Simulation summary

## AgCdInS3 (#4)
r2SCAN results
total magnetic moment: 0.00 μB per formula unit

## UBiTe (#129)
HSE06 results
total magnetic moment: 2.81 μB per formula unit

## Sc2Cu5Al (#166)
r2SCAN results
total magnetic moment: 0.00 μB per formula unit

## BaSiB2O6 (#145)
r2SCAN results
total magnetic moment: 0.00 μB per formula unit

## YAlS3 (#62)
r2SCAN results
total magnetic moment: 0.00 μB per formula unit

## IrCoPbO6 (#162)
HSE06 results
remark: another spin order may be lower
total magnetic moment: 1.24 μB per formula unit

## GaAl4N5 (#9)
r2SCAN results
total magnetic moment: 0.00 μB per formula unit

## BeAl2C2 (#82)
r2SCAN results
total magnetic moment: 0.00 μB per formula unit

## Co2Ag2Cu3 (#107)
HSE06 results
remark: another spin order may be lower
total magnetic moment: 4.42 μB per formula unit

## BaAg2SnTe4 (#23)
r²SCAN+rVV10 results
total magnetic moment: 0.00 μB per formula unit

## Co2Pd3Ni (#12)
optB88-vdW results
remark: another spin order may be lower
total magnetic moment: 5.34 μB per formula unit

## ReOF4 (#15)
HSE06 results
remark: other calculations of this phase find no net moment
total magnetic moment: 1.00 μB per formula unit

## YAuIn2 (#63)
r2SCAN results
total magnetic moment: 0.00 μB per formula unit

## Hg2MnTeO6 (#148)
HSE06 results
total magnetic moment: 0.00 μB per formula unit

## Ba6AuBi2I3 (#12)
r²SCAN+rVV10 results
total magnetic moment: 0.00 μB per formula unit

## Sm2MnCo3Si4 (P-4m2)
r2SCAN results
remark: 4f moments left out
total magnetic moment: 2.18 μB per formula unit

## ZnNiCr4Se8 (F-43m)
RPBE results
remark: doubtful
total magnetic moment: 10.07 μB per formula unit

## UAuP2 (#139)
HISS results
remark: doubtful; another spin order may be lower
total magnetic moment: 2.01 μB per formula unit

## BaIn2As2 (#194)
HSE06 results
total magnetic moment: 0.00 μB per formula unit

## BaOs2O6 (#162)
r2SCAN results
total magnetic moment: 2.00 μB per formula unit

## BeAl2S4 (Fd-3m)
PBE results
total magnetic moment: 0.00 μB per formula unit

## Fe5Rh2Pd3 (P4/mmm)
PBEsol results
remark: another spin order may be lower
total magnetic moment: 16.81 μB per formula unit

## Co5Cu2 (Immm)
HSEsol results
remark: another spin order may be lower
total magnetic moment: 9.62 μB per formula unit

## Pd2TeCl2 (Ibam)
r²SCAN+rVV10 results
total magnetic moment: 0.00 μB per formula unit